rhombohedral HfNb2Au6 (space group R-3m) by r2SCAN meta-GGA (remark: metallic, and in good metals electrons carry most of the heat) => ratio of bulk to shear moduli (K/G) 2.95, longitudinal acoustic velocity 3.98 km s⁻¹, shear wave velocity 1.92 km s⁻¹, mean sound velocity v_m 2.16 km s⁻¹, Θ_D 247 K, lower limit of lattice thermal conductivity 0.64 W/m·K